r2SCAN predicts that GdPt$_2$In (P6$_3$/mmc, hexagonal) has a theoretical E$_{gap}$ with SO coupling of 0.00 eV.

r2SCAN gives Sr2Pd4SnAs3 (P-4m2) a theoretical E$_{gap}$ with SO coupling of 0.00 eV.

r2SCAN+rVV10 predicts that TlAgSeS (I212121) has a theoretical E$_{gap}$ with SO coupling of 0.00 eV.

HSE06 predicts that a random alloy of CuIn0.5B0.5Se2 (I-42d) has a theoretical E$_{gap}$ with SO coupling of 1.43 eV.

HSE06 predicts that Ag$_4$Sn$_2$Se$_5$ (R$\bar{3}$m, rhombohedral) has a theoretical E$_{gap}$ with SO coupling of 0.00 eV.

r2SCAN gives MnPd7Bi2As2 (I4/mmm) a theoretical E$_{gap}$ with SO coupling of 0.00 eV.

HSE06 predicts that LiYbAlF$_6$ (P$\bar{3}$1c, trigonal) has a theoretical E$_{gap}$ with SO coupling of 2.29 eV and a theoretical lowest direct bandgap including spin-orbit interaction of 2.29 eV.

r2SCAN predicts that WMnB (C2/m, monoclinic) has a theoretical E$_{gap}$ with SO coupling of 0.00 eV.